Calculated properties

Compound	Symmetry	Theory	Remark	Result
Cu2 Ge1 Hg1 Se2 Te2	C2, no. 5	r2SCAN with spin–orbit coupling	The undoped crystal's own electrons and holes change the coefficient by 10 μV/K or more up to 10¹⁹ per cm³ at 300 K, up to 10²⁰ at 600 K and up to 10²⁰ at 900 K, and the second set's often at heavier doping and lower temperature too. Those values, of which some even have their sign reversed, hang on the overlap, and on giving electrons and holes the same relaxation time. r2SCAN can close a real gap. HSE06 gives these bands a gap of 0.34 eV	undoped conductivity over relaxation time (third, 300 K) 1.4 ×10¹⁸ per Ω m s; undoped conductivity over relaxation time (third, 600 K) 3.5 ×10¹⁸ per Ω m s; undoped conductivity over relaxation time (third, 900 K) 6.5 ×10¹⁸ per Ω m s
BaLa2ZnS5	I4/mcm	r2SCAN with spin–orbit coupling	-	undoped conductivity over relaxation time (a, 900 K) 6.8e-05 ×10¹⁸ per Ω m s; undoped conductivity over relaxation time (c, 900 K) 3.4e-05 ×10¹⁸ per Ω m s
Mo2 S2 Se4 W1	P3m1, no. 156	r2SCAN with spin–orbit coupling	The undoped crystal's own electrons and holes change the coefficient by 10 μV/K or more up to 10¹⁹ per cm³ at 900 K, and the second set's often at heavier doping and lower temperature too. Those values hang on the gap, and on giving electrons and holes the same relaxation time. r2SCAN usually makes a gap too narrow. HSE06 gives these bands a gap of 1.13 eV	undoped conductivity over relaxation time (600 K) 0.0023 ×10¹⁸ per Ω m s; undoped conductivity over relaxation time (900 K) 0.054 ×10¹⁸ per Ω m s
lead phosphide (PbP7)	P21/c, no. 14	HSE06 with spin–orbit coupling	-	undoped conductivity over relaxation time (best conducting, 600 K) 0.00011 ×10¹⁸ per Ω m s; undoped conductivity over relaxation time (best conducting, 900 K) 0.011 ×10¹⁸ per Ω m s; undoped conductivity over relaxation time (second, 600 K) 6e-05 ×10¹⁸ per Ω m s; undoped conductivity over relaxation time (second, 900 K) 0.0050 ×10¹⁸ per Ω m s; undoped conductivity over relaxation time (third, 600 K) 1.9e-05 ×10¹⁸ per Ω m s; undoped conductivity over relaxation time (third, 900 K) 0.0016 ×10¹⁸ per Ω m s
thorium aluminum hydride (Th2AlH4)	I4/mcm, no. 140	r2SCAN with spin–orbit coupling	The undoped crystal's own electrons and holes change the coefficient by 10 μV/K or more up to 10²¹ per cm³ at 300 K, up to 10²¹ at 600 K and up to 10²¹ at 900 K, and the second set's often at heavier doping and lower temperature too. Those values hang on the overlap, and on giving electrons and holes the same relaxation time. r2SCAN can close a real gap. HSE06 gives these bands no gap	undoped conductivity over relaxation time (a, 300 K) 170 ×10¹⁸ per Ω m s; undoped conductivity over relaxation time (a, 600 K) 170 ×10¹⁸ per Ω m s; undoped conductivity over relaxation time (a, 900 K) 170 ×10¹⁸ per Ω m s; undoped conductivity over relaxation time (c, 300 K) 300 ×10¹⁸ per Ω m s; undoped conductivity over relaxation time (c, 600 K) 290 ×10¹⁸ per Ω m s; undoped conductivity over relaxation time (c, 900 K) 290 ×10¹⁸ per Ω m s
intermetallic BaMg3Sn2	C2/m, no. 12	HSE06 with spin–orbit coupling	-	undoped conductivity over relaxation time (third, 300 K) 41 ×10¹⁸ per Ω m s; undoped conductivity over relaxation time (third, 600 K) 46 ×10¹⁸ per Ω m s; undoped conductivity over relaxation time (third, 900 K) 46 ×10¹⁸ per Ω m s
PdP2 (palladium diphosphide)	C2/c, no. 15	r2SCAN with spin–orbit coupling	The undoped crystal's own electrons and holes change the coefficient by 10 μV/K or more up to 10¹⁸ per cm³ at 600 K and up to 10¹⁹ at 900 K, and the second set's often at heavier doping and lower temperature too. Those values, of which some even have their sign reversed, hang on the gap, and on giving electrons and holes the same relaxation time. r2SCAN usually makes a gap too narrow. HSE06 gives these bands a gap of 0.99 eV	undoped conductivity over relaxation time (best conducting, 300 K) 0.00023 ×10¹⁸ per Ω m s; undoped conductivity over relaxation time (best conducting, 600 K) 0.13 ×10¹⁸ per Ω m s; undoped conductivity over relaxation time (best conducting, 900 K) 1.3 ×10¹⁸ per Ω m s; undoped conductivity over relaxation time (second, 300 K) 0.00010 ×10¹⁸ per Ω m s; undoped conductivity over relaxation time (second, 600 K) 0.067 ×10¹⁸ per Ω m s; undoped conductivity over relaxation time (second, 900 K) 0.79 ×10¹⁸ per Ω m s
chalcopyrite AGSe	-	HSE06 with spin–orbit coupling	-	undoped conductivity over relaxation time (a, 900 K) 0.00071 ×10¹⁸ per Ω m s; undoped conductivity over relaxation time (c, 900 K) 0.00075 ×10¹⁸ per Ω m s
AgCuAl2Se4	I-42m	r2SCAN with spin–orbit coupling	The undoped crystal's own electrons and holes change the coefficient by 10 μV/K or more up to 10¹⁸ per cm³ at 900 K, and the second set's often at heavier doping and lower temperature too. Those values hang on the gap, and on giving electrons and holes the same relaxation time. r2SCAN usually makes a gap too narrow. HSE06 gives these bands a gap of 1.68 eV	undoped conductivity over relaxation time (600 K) 0.00017 ×10¹⁸ per Ω m s; undoped conductivity over relaxation time (900 K) 0.011 ×10¹⁸ per Ω m s
LaP5	P21/m	HSE06 with spin–orbit coupling	-	undoped conductivity over relaxation time (best conducting, 300 K) 2.3e-05 ×10¹⁸ per Ω m s; undoped conductivity over relaxation time (best conducting, 600 K) 0.024 ×10¹⁸ per Ω m s; undoped conductivity over relaxation time (best conducting, 900 K) 0.31 ×10¹⁸ per Ω m s; undoped conductivity over relaxation time (second, 300 K) 1.4e-05 ×10¹⁸ per Ω m s; undoped conductivity over relaxation time (second, 600 K) 0.016 ×10¹⁸ per Ω m s; undoped conductivity over relaxation time (second, 900 K) 0.23 ×10¹⁸ per Ω m s
potassium manganese chromium oxide (K3MnCrO8)	R3m, no. 160	r2SCAN with spin–orbit coupling	The undoped crystal's own electrons and holes change the coefficient by 10 μV/K or more up to 10¹⁹ per cm³ at 900 K, and the second set's often at heavier doping and lower temperature too. Those values hang on the gap, and on giving electrons and holes the same relaxation time. r2SCAN usually makes a gap too narrow. HSE06 gives these bands a gap of 2.05 eV	undoped conductivity over relaxation time (a, 600 K) 0.00059 ×10¹⁸ per Ω m s; undoped conductivity over relaxation time (a, 900 K) 0.021 ×10¹⁸ per Ω m s; undoped conductivity over relaxation time (c, 600 K) 5.5e-05 ×10¹⁸ per Ω m s; undoped conductivity over relaxation time (c, 900 K) 0.0022 ×10¹⁸ per Ω m s
famatinite-type Cu3AsSe4	-	r2SCAN with spin–orbit coupling	The undoped crystal's own electrons and holes change the coefficient by 10 μV/K or more up to 10²¹ per cm³ at 300 K, up to 10²¹ at 600 K and up to 10²¹ at 900 K, and the second set's often at heavier doping and lower temperature too. Those values hang on the overlap, and on giving electrons and holes the same relaxation time. r2SCAN can close a real gap. HSE06 gives these bands no gap	undoped conductivity over relaxation time (300 K) 64 ×10¹⁸ per Ω m s; undoped conductivity over relaxation time (600 K) 67 ×10¹⁸ per Ω m s; undoped conductivity over relaxation time (900 K) 73 ×10¹⁸ per Ω m s